Ga5N2PSbAs in Cm was studied in optB88-vdW, where its volume of the unit cell (20 atoms) equals 377.9 Å³. Hf2TaRu5B2 in P4/mbm was studied in r2SCAN, where its volume of the unit cell (20 atoms) equals 273.2 Å³ and its volume per atom equals 13.66 Å³. ordered Ge0.1Si0.9 in #82 was studied in PBEsol, where its volume of the unit cell equals 405.9 Å³, its number of atoms in the cell equals 20 and its volume per atom equals 20.30 Å³. MnFePt6Ni in #42 was studied in PET-OMat-S (machine-learned potential), where its volume of the unit cell (Z = 4) equals 507.4 Å³. Y4AsO4Cl in #10 was studied in r2SCAN, where its volume of the unit cell (10 atoms) equals 172.0 Å³. Within PET-MAD-S 1.6 (machine-learned potential), HfWSn2Si4O16 in #115 is found to have a volume of the unit cell of 255.0 Å³ and a number of atoms in the cell of 24. Y4AgS2 in I4/mmm was studied in r2SCAN, where its volume of the unit cell equals 341.3 Å³ and its number of formula units Z equals 2. Ta2VC3 in #164 was studied in MACE-MPA-0 (machine-learned potential), where its volume of the unit cell (Z = 1) equals 63.02 Å³. PtAgCu2 in P4/mmm was studied in PBE, where its volume of the unit cell (Z = 1) equals 57.01 Å³ and its volume per atom equals 14.25 Å³. Within r2SCAN+D3(BJ), GaBNP in #12 is found to have a volume of the unit cell of 219.3 Å³ and a number of formula units Z of 4. Within rMS-RPBEl, Sc2TeSe in P4/mmm is found to have a volume of the unit cell of 93.70 Å³ and a number of atoms in the cell of 4. Ta2NbVO10 in #6 was studied in PBE, where its volume of the unit cell (14 atoms) equals 238.6 Å³ and its volume per atom equals 17.04 Å³. Sc4Pd4SnPb in #83 was studied in MS0, where its volume of the unit cell equals 191.6 Å³, its number of formula units Z equals 1 and its volume per atom equals 19.16 Å³. Cd2Sn2S2TeSe in Pmm2 was studied in MACE-MPA-0 (machine-learned potential), where its volume of the unit cell equals 414.9 Å³ and its number of atoms in the cell equals 16. Within r2SCAN, Zr4In2BN in #164 is found to have a volume of the unit cell of 149.1 Å³, a number of atoms in the cell of 8 and a volume per atom of 18.64 Å³. Na2BaNb2O7 in #44 was studied in r2SCAN, where its volume of the unit cell equals 327.1 Å³, its number of atoms in the cell equals 24 and its volume per atom equals 13.63 Å³. TiRu5 in Cmmm was studied in HSE06, where its volume of the unit cell equals 165.5 Å³, its number of formula units Z equals 2 and its volume per atom equals 13.79 Å³. La2Y3PdPt in #2 was studied in r2SCAN, where its volume of the unit cell (Z = 2) equals 399.5 Å³. Mn2RuPt in #123 was studied in PBE, where its volume of the unit cell equals 54.32 Å³ and its number of atoms in the cell equals 4. Sc2InN3 in #11 was studied in PET-OMat-S (machine-learned potential), where its volume of the unit cell (12 atoms) equals 144.2 Å³. Sn2GeSeTe2 in #164 was studied in PET-OMAD-S (machine-learned potential), where its volume of the unit cell (6 atoms) equals 165.6 Å³. Within vdW-DF2, ordered SrCuSi0.5Ge0.5 in #25 is found to have a volume of the unit cell (6 atoms) of 149.8 Å³. Within rev-vdW-DF2, Sb4S3 in #166 is found to have a volume of the unit cell (hexagonal axes) of 547.8 Å³, a number of atoms in the cell of 21 and a volume per atom of 26.09 Å³. ScVO4 in #13 was studied in PBEsol, where its volume of the unit cell (Z = 2) equals 120.5 Å³.